DFT results

SrLi2GeS4 in I-42m, tetragonal, missing S atom
functional: r2SCAN with HSE06 band edges
remark: further charges may be stable
0–0 transition energy for electron capture starting from charge state +1: 2.13 eV
relaxation energy for electron capture in charge state +1: 0.94 eV
mean phonon energy Eph for capture of an electron by the +1 charge state: 32 meV
Huang–Rhys factor S (lower bound, electron capture, q = +1): 29.4
classical barrier for nonradiative electron capture in the +1 charge state: 0.38 eV
luminescence band maximum for radiative capture of an electron by the defect with charge +1: 1.19 eV